First-principles data

antifluorite dipotassium selenide in Fm-3m, no. 225, absolute temperature 300 K
functional: r²SCAN+rVV10
median phonon mean free path for heat conduction: 14 nm
median heat-carrier speed: 1.9 km s⁻¹
median phonon scattering time for heat-carrying modes: 6.6 ps

SrGeWO6 in P312, no. 149, absolute temperature 600 K
functional: r²SCAN
median phonon mean free path for heat conduction: 8.4 nm
median heat-carrier speed: 2.6 km s⁻¹
median phonon scattering time for heat-carrying modes: 3.2 ps

Ba2GeTe2Se2 in P21/m, no. 11, absolute temperature 300 K
functional: r²SCAN+rVV10
median phonon mean free path for heat conduction: 17 nm
median heat-carrier speed: 1.5 km s⁻¹
median phonon scattering time for heat-carrying modes: 9.7 ps

MnNiMg14O16 in P4/mmm, no. 123, absolute temperature 300 K
functional: r²SCAN+U
median phonon mean free path for heat conduction: 170 nm
median heat-carrier speed: 5.8 km s⁻¹
median phonon scattering time for heat-carrying modes: 31 ps

ZnYF5 in C2/c, no. 15, absolute temperature 300 K
functional: r²SCAN
median phonon mean free path for heat conduction: 4.9 nm
median heat-carrier speed: 2.8 km s⁻¹
median phonon scattering time for heat-carrying modes: 1.6 ps

Na2TiCl4 in Pbam, at 300 K
functional: r²SCAN+U
median phonon mean free path for heat conduction: 4.8 nm
median heat-carrier speed: 2.2 km s⁻¹
median phonon scattering time for heat-carrying modes: 2.2 ps

half-Heusler SnNiTh, absolute temperature 300 K
functional: r²SCAN
median phonon mean free path for heat conduction: 29 nm
median heat-carrier speed: 2.5 km s⁻¹
median phonon scattering time for heat-carrying modes: 12 ps

FeMgGeO4 in Imma, no. 74, absolute temperature 300 K
functional: r²SCAN+U
median phonon mean free path for heat conduction: 96 nm
median heat-carrier speed: 4.0 km s⁻¹
median phonon scattering time for heat-carrying modes: 19 ps

ZnNd2BaO5 in I4/mcm, no. 140, absolute temperature 600 K
functional: r²SCAN
median phonon mean free path for heat conduction: 8.0 nm
median heat-carrier speed: 2.6 km s⁻¹
median phonon scattering time for heat-carrying modes: 3.0 ps

YSnF7 in P21/c, at 300 K
functional: r²SCAN
median phonon mean free path for heat conduction: 23 nm
median heat-carrier speed: 2.9 km s⁻¹
median phonon scattering time for heat-carrying modes: 7.2 ps

CrAlNiO4 in P4122, no. 91, absolute temperature 600 K
functional: r²SCAN+U
median phonon mean free path for heat conduction: 85 nm
median heat-carrier speed: 4.4 km s⁻¹
median phonon scattering time for heat-carrying modes: 18 ps

AuO in C2/c, no. 15, absolute temperature 600 K
functional: r²SCAN
median phonon mean free path for heat conduction: 18 nm
median heat-carrier speed: 1.8 km s⁻¹
median phonon scattering time for heat-carrying modes: 10 ps

NbCu3Te2Se2 in Cmm2, no. 35, absolute temperature 300 K
functional: r²SCAN+rVV10
median phonon mean free path for heat conduction: 86 nm
median heat-carrier speed: 1.8 km s⁻¹
median phonon scattering time for heat-carrying modes: 41 ps

GaYSr2S5 in Cmc21, no. 36, absolute temperature 600 K
functional: r²SCAN
median phonon mean free path for heat conduction: 10 nm
median heat-carrier speed: 2.3 km s⁻¹
median phonon scattering time for heat-carrying modes: 3.9 ps

beta-Y2NCl3, absolute temperature 300 K
functional: r²SCAN
median phonon mean free path for heat conduction: 23 nm
median heat-carrier speed: 2.4 km s⁻¹
median phonon scattering time for heat-carrying modes: 8.9 ps

Ta3Sn in Pm-3n, at 300 K
functional: r²SCAN
median phonon mean free path for heat conduction: 13 nm
median heat-carrier speed: 2.0 km s⁻¹
median phonon scattering time for heat-carrying modes: 6.1 ps